DFT results

FeAg8 (space group #139) | EAM (force field) | cell volume V (Z = 2) 298.8 Å³ | volume per atom 16.60 Å³
CaBi2S2O2 (space group #8) | r2SCAN | cell volume V (Z = 2) 336.8 Å³
Ti3MoC3 (space group Cmcm) | PBEsol | cell volume V (Z = 4) 308.1 Å³ | volume per atom 11.00 Å³
CaBiSbO4 (space group #8) | SevenNet-l3i5 (machine-learned potential) | cell volume V (Z = 2) 244.2 Å³
KLiTe (space group #129) | MACE-MPA-0 (machine-learned potential) | cell volume V 180.7 Å³ | number of atoms in the cell 6 | volume per atom 30.12 Å³
CaRh4Ge6 (space group #121) | PBEsol | cell volume V 379.7 Å³ | number of formula units Z 2
MnPtS4 (space group #10) | rev-vdW-DF2 | cell volume V (Z = 1) 106.7 Å³
PbMnGeO4 (space group #62) | r²SCAN+U+rVV10 | cell volume V 412.2 Å³ | number of formula units Z 4
Ba7BiNb4V4O24 (space group #1) | HSE06 | cell volume V (40 atoms) 530.0 Å³
SbAsSe3 (space group #62) | r²SCAN+rVV10 | cell volume V 527.4 Å³ | number of atoms in the cell 20 | volume per atom 26.37 Å³
CaV2As2 (space group #164) | LDA | cell volume V (Z = 1) 91.94 Å³
SnP (tin monophosphide) (space group #187) | PET-OMAD-S (machine-learned potential) | cell volume V 42.66 Å³ | number of atoms in the cell 2
TaW3Mo8 (space group Immm) | r²SCAN+SOC | cell volume V (Z = 2) 380.8 Å³
FeB-type hafnium monosilicide | r2SCAN | cell volume V 135.4 Å³ | number of formula units Z 4
V11Co (space group #71) | PBEsol | cell volume V 302.4 Å³ | number of atoms in the cell 24
Rh3Co2 (space group #166) | r2SCAN | cell volume V (hexagonal axes) 192.6 Å³ | number of atoms in the cell 15